Simulation summary

At the VASP (PBE+U) level, the barium defect in GaN shows a defect level (VBM = 0) of 1.216 eV, a h⁺ capture barrier of 0.321 eV, a log10 hole capture coefficient of -9.07 cm³/s and an emission energy of 1.60 eV.